Computed values

## wurtzite BeSe, beryllium-site magnesium (MgBe), in the growth limit that most favours this defect
r2SCAN with HSE06 band edges results
defect formation energy at the valence band maximum (q = 0): 0.67 eV

## FeSi2 (P4/mmm), Be substituting for Fe, 1 in 8
MACE-MPA-0 (machine-learned potential) results
substitutional energy: 2.30 eV

## Sr2InSbO6 (C2/m)
r2SCAN results
stiffness coefficient c11: 265 GPa
stiffness coefficient c12: 84.6 GPa
stiffness coefficient c13: 113 GPa
stiffness coefficient c22: 261 GPa
stiffness coefficient c23: 101 GPa
stiffness coefficient c33: 265 GPa

## orthorhombic Ba2SiO4 (Pnma, orthorhombic), interstitial silicon (Si(i))
r2SCAN with HSE06 band edges results
(2-/-) level relative to the valence band maximum: 4.79 eV
(2-/-) level's depth below the conduction band minimum: 1.63 eV

## Ni3Nb(PO4)4 (Pm)
r2SCAN+U results
Vzz at the Nb nucleus: 13.3 ×10²¹ V/m²
η of the EFG at Nb: 0.61
magnitude of e²qQ/h at the Nb site: 103 MHz
highest zero-field quadrupole resonance frequency of the Nb nuclei: 16.6 MHz

## PaU3S4 (R-3m, rhombohedral)
r2SCAN results
absolute local spin moment on Pa including SOC: 0.63 μ_B
absolute local spin moment on U including SOC: 2.05 μ_B
total spin moment M_spin with spin–orbit coupling (SOC): 8.38 μB per formula unit

## double perovskite Ba2YbNbO6
r2SCAN results
average Bader charge of Ba: 1.59 e
average Bader charge of Yb: 2.13 e
average Bader charge of Nb: 2.86 e
average Bader charge of O: -1.36 e

## GeW2O8(010) surface (P2/c, monoclinic)
r2SCAN results
E_surf: 0.40 J m⁻²

## NpCo2Si2 (I4/mmm)
MACE-MPA-0 (machine-learned potential) results
remark: not the ground state
E_form: -0.50 eV atom⁻¹

## NbPt6Ni2(100) surface (C2/m, monoclinic), 16.5 Å thick layer
HSE12s results
density of electronic states g(E) within roughly 0.2 eV on either side of the Fermi level: 0.587 states/eV per atom

## La3YO (Pm-3m, cubic)
HSE06 results
K0: 53 GPa

## Fe2NiPt3 (P4/mmm, tetragonal)
r2SCAN results
interband imaginary permittivity ε″ at 3 eV: 14
interband imaginary permittivity ε″ at 5 eV: 6.2

## Mg2CdSeS2 (Cmc2_1, orthorhombic), selenium-site nitrogen (NSe), in the growth limit that most favours this defect
r2SCAN+rVV10 with HSE06 band edges results
energy of defect formation with the Fermi level at the gap centre: 2.62 eV

## Mn3Ni2 (P4/mmm, tetragonal)
r2SCAN results
average on-site harmonic force constant for manganese: 137 N/m
average on-site harmonic force constant for nickel: 141 N/m

## WTaRu6 (P-6m2)
HSE06 results
calculated band gap: 0.00 eV

## CaLa3Al2 (Pmc2_1, orthorhombic)
r2SCAN results
Vzz at the Ca nucleus: 0.53 ×10²¹ V/m²
η of the EFG at Ca: 0.15
magnitude of e²qQ/h at the Ca site: 0.520 MHz
highest zero-field quadrupole resonance frequency of the Ca nuclei: 0.111 MHz